NbCu2NdBa2O8 (P4/mmm) | r²SCAN+U | largest sphere-integrated spin magnetic moment (4f moments omitted) 0.60 Bohr magnetons